Computed values

Within r²SCAN + spin-orbit coupling, Cs<sub>3</sub>KHg<sub>2</sub>H<sub>8</sub> (space group #164) is found to have a valence-band spin splitting Δ<sub>v</sub> of 0.00 meV, a valence-band spin-splitting constant of 0.00 eV Å, a SOC-induced conduction-band spin splitting of 0.00 meV and a spin-splitting parameter α of the conduction band of 0.00 eV Å.